At the Boltzmann equation in PBEsol level, Sc7Ru2Te2 in Imm2 (temperature: 300) shows a mean width of the phonons, as a share of their frequency, at 300 K by the Boltzmann equation in PBEsol of 2.02 % and a share of the lattice thermal conductivity that is tunnelling between modes at 300 K by the Boltzmann equation in PBEsol of 8.56 %.